Computed values

* V5Ru3 (P4/mmm, no. 123): GGA-PBEsol unit cell volume (8 atoms) 104.0 Å³, volume per atom 13.00 Å³
* ordered ZnS0.5Se0.5 (R-3m, no. 166): WC unit cell volume (hexagonal axes) 205.0 Å³, number of atoms in the cell 12
* Zn2SeCl2 (C2, no. 5): r2SCAN+rVV10 unit cell volume (Z = 8) 975.6 Å³
* K2Ca2SbBi (P4mm, no. 99): GGA-PBEsol unit cell volume 232.2 Å³, number of formula units Z 1
* CsKAs2F8 (C2, no. 5): SevenNet-l3i5 (machine-learned potential) unit cell volume 490.4 Å³, number of formula units Z 2, volume per atom 20.43 Å³
* Lu2O (P-3m1): SCAN+rVV10 unit cell volume (3 atoms) 53.72 Å³
* PbSi2CGe2 (Cm): PET-OMat-S (machine-learned potential) unit cell volume (24 atoms) 494.4 Å³
* Cs3Rb6Tl3Re12Te29Se (R3, no. 146): r2SCAN+rVV10 unit cell volume (hexagonal axes) 5822 Å³, number of atoms in the cell 162, volume per atom 35.94 Å³
* Ir2CuPtAl4 (C222, no. 21): GGA-PBEsol unit cell volume 218.8 Å³, number of atoms in the cell 16
* Co9AlGa2 (Immm, no. 71): r2SCAN meta-GGA unit cell volume 273.6 Å³, number of formula units Z 2, volume per atom 11.40 Å³
* TiZr3Co4 (Pmmm, no. 47): EAM (force field) (remark: doubtful: it relaxed to a cell whose proportions differ from the given one's by over 8%) unit cell volume 124.4 Å³, number of formula units Z 1
* K2PbI4 (Imma, no. 74): r2SCAN meta-GGA unit cell volume (Z = 4) 1217 Å³